Computed values

| crystal | symmetry | functional | result |
|---|---|---|---|
| orthorhombic La₅IrAu₂ | Pbam | r2SCAN | maximum ρλ over the transport axes 31.9 ×10⁻¹⁶ Ω m² |
| tetragonal BaPd₂Be | I4/mmm | a learned potential, on a structure that the potential relaxed and DFT didn't | equilibrium volume V0 from ML force field relaxation only (no DFT relaxation) 22.21 Å³/atom; energy of formation ΔEf from a machine-learned interatomic potential at the geometry optimized with that potential rather than DFT -0.429 eV/atom; energy relative to competing phases from a machine-learning potential, on a geometry optimized with the potential but not with DFT 176 meV/atom |
| rhombohedral CuScOS | R3̄m | r2SCAN | E above hull 50 meV/atom; cohesive energy of the solid 5.55 eV/atom; density 4.78 g/cc |
| Ra2OI2 | Ibam | r2SCAN+rVV10 | mean net atomic charge of Ra from Bader analysis 1.54 e; mean net atomic charge of O from Bader analysis -1.48 e; mean net atomic charge of I from Bader analysis -0.80 e |